{"compound": "trigonal MnO6RhTi", "space_group": "#163", "method": "r2SCAN+U", "site-resolved magnetic moment (Mn) [Bohr magnetons]": 2.72, "site-resolved magnetic moment (Rh) [Bohr magnetons]": -0.43, "site-resolved magnetic moment (Ti) [Bohr magnetons]": 0.06, "site-resolved magnetic moment (O) [Bohr magnetons]": -0.11}
{"compound": "tetragonal AlN", "space_group": "#136", "system": "interstitial N (N_i)", "method": "HSE06 hybrid DFT", "double donor level (2+/1+) above Ev [eV]": 0.30, "double donor level (2+/1+) below Ec [eV]": 4.91, "donor level (1+/0) above Ev [eV]": 1.55, "donor level (1+/0) below Ec [eV]": 3.66, "acceptor level (0/1-) above Ev [eV]": 2.23, "acceptor level (0/1-) below Ec [eV]": 2.97}
{"compound": "L12-ordered AgCu3", "method": "RPA@r2SCAN", "formation energy per atom [eV atom⁻¹]": 0.07}
{"compound": "Sr11Ge4N6", "space_group": "P4/nbm", "method": "r2SCAN meta-GGA", "formation energy per atom [eV atom⁻¹]": -0.75}
{"compound": "orthorhombic Co5ErP3", "space_group": "#62", "method": "r2SCAN meta-GGA", "occupation n_5d per Er atom": 2.5, "occupation n_3d per Co atom": 7.9, "band center ε_3d − EF of occupied Co states [eV]": -2.16, "occupation n_3p per P atom": 3.7, "band center ε_3p − EF of occupied P states [eV]": -5.33}
{"compound": "LaMn2O6", "space_group": "P-31m", "method": "HSE06 hybrid DFT", "computed band-gap energy [eV]": 0.00}
{"compound": "Tl3CuTe2Se6", "space_group": "C2/m", "method": "r2SCAN+rVV10", "plasma frequency [eV]": 0.79, "rms band velocity at the Fermi level [×10⁵ m/s]": 3.33, "figure of merit ρ0λ [×10⁻¹⁶ Ω m²]": 287, "lowest free-carrier plasma energy [eV]": 0.69, "largest principal plasma frequency [eV]": 0.88, "ρλ product along the best axis [×10⁻¹⁶ Ω m²]": 234}
{"compound": "AuInS", "space_group": "P21/c", "method": "r2SCAN meta-GGA", "shear modulus G [GPa]": 23.6, "modulus of elasticity [GPa]": 62.3, "Poisson's ratio": 0.32, "theoretical density [g cm⁻³]": 8.22, "B [GPa]": 37.1, "AU": 4.6}
{"compound": "beta-NaFeO2-type GeN2Zn", "method": "r2SCAN meta-GGA", "dE_g/dT due to thermal expansion at 300 K [meV/K]": -0.09, "implicit (lattice dilation) part of the zero-point bandgap correction [meV]": -46, "band gap shift at 300 K due to zero-point and thermal lattice expansion [meV]": -59}
{"compound": "hexagonal Cu3Nb2Zn", "space_group": "#194", "method": "r2SCAN meta-GGA", "average Bader volume of Nb [Å3]": 15.8, "average Bader volume of Cu [Å3]": 13.0, "average Bader volume of Zn [Å3]": 12.9}
{"compound": "zinc-blende GaN", "space_group": "#216", "method": "r2SCAN meta-GGA", "heat capacity per unit mass at 300 K [kJ/(kg K)]": 0.421}
{"compound": "monoclinic K3Cm(AsO4)2", "space_group": "#11", "method": "HSE06 hybrid DFT", "computed minimum direct band gap [eV]": 5.60, "bandgap calculated with spin–orbit coupling (SOC) [eV]": 4.99}